DFT results

CaCdC2O6 [R-3]
functional: DFT (PBEsol)
volume of the unit cell (hexagonal axes, Z = 3): 355.1 Å³

CdHgZn₂S₄ [P4̄2m, No. 111]
functional: SG4
unit cell volume (8 atoms): 175.8 Å³

wurtzite cadmium monosulfide
functional: MACE-MPA-0 (machine-learned potential)
unit cell volume (Z = 2): 105.3 Å³
volume per atom: 26.32 Å³

Fe₂IrNi₅ [I4/mmm, No. 139]
functional: DFT (PBE)
unit-cell volume (Z = 2): 187.7 Å³

chalcopyrite CdSnP2 [I-42d]
functional: HSEsol
unit-cell volume: 396.5 Å³
number of formula units Z: 4

Ca₂BiSb₂ [Immm, No. 71]
functional: HSE06 hybrid DFT
unit-cell volume: 304.1 Å³
number of atoms in the cell: 10

ZrTiSe4 [P-4m2]
functional: MACE-MPA-0 (machine-learned potential)
volume of the unit cell: 136.3 Å³
number of formula units Z: 1

Rb₂TeBr₂Cl₄ [I4/m, No. 87]
functional: HSEsol
volume of the conventional unit cell: 569.5 Å³
number of formula units Z: 2